HSE06+SOC gives p-type transport in Hf4Ca4O11 (Pm) a thermoelectric power (TEP) at room temperature with doping of 1e+18 per cubic centimetre of 446 μV/K, a thermoelectric power (TEP) at room temperature with doping of 1e+19 per cubic centimetre of 253 μV/K, a thermoelectric power (TEP) at room temperature with doping of 1e+20 per cubic centimetre of 95 μV/K and a thermoelectric power (TEP) at room temperature with doping of 1e+21 per cubic centimetre of 33 μV/K.
HSE06+SOC predicts that holes in BaSrO2 (R-3m) has a thermoelectric power (TEP) at room temperature with doping of 1e+18 per cubic centimetre of 731 μV/K, a thermoelectric power (TEP) at room temperature with doping of 1e+19 per cubic centimetre of 533 μV/K, a thermoelectric power (TEP) at room temperature with doping of 1e+20 per cubic centimetre of 342 μV/K and a thermoelectric power (TEP) at room temperature with doping of 1e+21 per cubic centimetre of 186 μV/K.
HSE06+SOC gives p-type transport in TeSe4 (Cc) a thermoelectric power (TEP) at room temperature with doping of 1e+18 per cubic centimetre of 553 μV/K, a thermoelectric power (TEP) at room temperature with doping of 1e+19 per cubic centimetre of 355 μV/K, a thermoelectric power (TEP) at room temperature with doping of 1e+20 per cubic centimetre of 163 μV/K and a thermoelectric power (TEP) at room temperature with doping of 1e+21 per cubic centimetre of 26 μV/K.
HSE06+SOC gives electrons in HgCdSe2 (Pmn21) a thermoelectric power (TEP) at room temperature with doping of 1e+18 per cubic centimetre of -150 μV/K and a thermoelectric power (TEP) at room temperature with doping of 1e+19 per cubic centimetre of -48 μV/K.
r2SCAN+SOC gives p-type transport in Ba3SbBO3 (P6_3/mmc) a thermoelectric power (TEP) at room temperature with doping of 1e+18 per cubic centimetre of 647 μV/K, a thermoelectric power (TEP) at room temperature with doping of 1e+19 per cubic centimetre of 448 μV/K, a thermoelectric power (TEP) at room temperature with doping of 1e+20 per cubic centimetre of 250 μV/K and a thermoelectric power (TEP) at room temperature with doping of 1e+21 per cubic centimetre of 54 μV/K.
r2SCAN+SOC predicts that holes in Y(SeO4)F (C2/m) (remark: The holes are so heavy that they may hop rather than move in bands, which the calculation assumes) has a thermoelectric power (TEP) at room temperature with doping of 1e+18 per cubic centimetre of 794 μV/K, a thermoelectric power (TEP) at room temperature with doping of 1e+19 per cubic centimetre of 596 μV/K, a thermoelectric power (TEP) at room temperature with doping of 1e+20 per cubic centimetre of 397 μV/K and a thermoelectric power (TEP) at room temperature with doping of 1e+21 per cubic centimetre of 195 μV/K.
r2SCAN+SOC gives p-type transport in CuAg2PSe4 (I-4) (remark: The undoped crystal's own electrons and holes change the coefficient by 10 μV/K or more up to 10¹⁸ per cm³ at 600 K and up to 10¹⁹ at 900 K, and the second set's often at heavier doping and lower temperature too. Those values, of which some even have their sign reversed, hang on the gap, and on giving electrons and holes the same relaxation time. r2SCAN usually makes a gap too narrow. HSE06 gives these bands a gap of 1.22 eV) a thermoelectric power (TEP) at room temperature with doping of 1e+18 per cubic centimetre of 617 μV/K, a thermoelectric power (TEP) at room temperature with doping of 1e+19 per cubic centimetre of 422 μV/K, a thermoelectric power (TEP) at room temperature with doping of 1e+20 per cubic centimetre of 246 μV/K and a thermoelectric power (TEP) at room temperature with doping of 1e+21 per cubic centimetre of 114 μV/K.
HSE06+SOC gives p-type transport in ordered In0.5Al0.5Sb (I-42d) a thermoelectric power (TEP) at room temperature with doping of 1e+18 per cubic centimetre of 418 μV/K, a thermoelectric power (TEP) at room temperature with doping of 1e+19 per cubic centimetre of 227 μV/K, a thermoelectric power (TEP) at room temperature with doping of 1e+20 per cubic centimetre of 80 μV/K and a thermoelectric power (TEP) at room temperature with doping of 1e+21 per cubic centimetre of 25 μV/K.